Compound  Space group  Functional  Result
K3NaO2  P-4m2  HSE  unit-cell volume 121.1 Å³; number of formula units Z 1
S1 Sb2 Se2  C2/m, monoclinic  HSE06+D3(BJ)  unit-cell volume 504.7 Å³; number of atoms in the cell 20
L11 PtPd  R-3m, rhombohedral  DFT-LDA  unit-cell volume (hexagonal axes, 6 atoms) 86.34 Å³
ZnGeO3  Amm2  rigid-ion Morse (force field)  unit-cell volume 139.8 Å³; number of formula units Z 2
beta″-MgAl3  -  HSE  unit-cell volume (Z = 1) 70.20 Å³; volume per atom 17.55 Å³
Ca1 Re1 Sb2  P4/nmm, tetragonal  PET-OMat-S (machine-learned potential)  unit-cell volume 194.9 Å³; number of atoms in the cell 8
SrAl2Se4  Cccm  r2SCAN+rVV10  unit-cell volume 742.6 Å³; number of atoms in the cell 28
Cl1 Cs6 F1 H4  C2/m, monoclinic  PET-MAD-S 1.6 (machine-learned potential)  unit-cell volume (Z = 2) 793.1 Å³